formula, space group, method, result
In₂Te₃, "Cc, monoclinic", r2SCAN+rVV10, volume of the conventional unit cell 718.8 Å³; number of formula units Z 4; volume per atom 35.94 Å³
Cd₂Ge₂AsP₃, "C2, monoclinic", r2SCAN meta-GGA, volume of the conventional unit cell 369.8 Å³; number of formula units Z 2
TiAu₂, "I4/mmm, tetragonal", r2SCANh, volume of the conventional unit cell (6 atoms) 100.9 Å³; volume per atom 16.82 Å³
spinel MgIn2O4, Fd-3m, vdW-DF-cx, volume of the conventional unit cell (56 atoms) 742.4 Å³
Mn₂TiO₄, "P4₃22, tetragonal", r2SCAN meta-GGA, volume of the conventional unit cell (Z = 4) 320.6 Å³
Ni₁₀Co₅O₁₆, "R3̄m, rhombohedral", r2SCAN+U, "volume of the conventional unit cell (hexagonal axes, Z = 3) 870.5 Å³; volume per atom 9.360 Å³"
CaIn₂O₄, "Fd3̄m, cubic", r2SCAN meta-GGA, volume of the conventional unit cell (Z = 8) 799.2 Å³
Sr₂K₃TlO₄, "Cm, monoclinic", r2SCAN+D3(BJ), volume of the conventional unit cell 417.7 Å³; number of atoms in the cell 20